Calculated properties

Fe9Ga (R-3m), double counting: fixed, bands: pbesol, kelvin: 600 / PBEsol+DMFT at 600 K with a fixed double counting / magnetic-ion share of the DMFT DOS at the gap edge where that share is smaller (0 if gapless or if a wide band sets the gap): 0.00 % / site-averaged persistent magnetic moment μ_Fe in DMFT: 1.79 Bohr magnetons
Fe3CoAl4 (P4/mmm) / r2SCAN+DMFT at 600 K with a fixed double counting / magnetic-ion share of the DMFT DOS at the gap edge where that share is smaller (0 if gapless or if a wide band sets the gap): 0.00 % / site-averaged persistent magnetic moment μ_Fe in DMFT: 1.07 Bohr magnetons